{"compound": "monoclinic Ni1 Pd1 Se4", "space_group": "P2/m", "method": "hybrid DFT (HSE06)", "calculated VBM–CBM gap [eV]": 0.0}
{"compound": "monoclinic C8H6S2", "space_group": "P21/c", "system": "+0.75% strain applied along the [001] axis", "method": "DD-r2SCANH", "calculated VBM–CBM gap [eV]": 4.7}
{"compound": "hexagonal Ca2 Ge1 Sn1 Zn2", "space_group": "P-6m2", "system": "at the lattice parameters of Sr2Zn2GeSn", "method": "hybrid DFT (HSE06)", "calculated VBM–CBM gap [eV]": 0.0}
{"compound": "Al2BP3", "space_group": "P3m1", "method": "EV93", "calculated VBM–CBM gap [eV]": 1.5}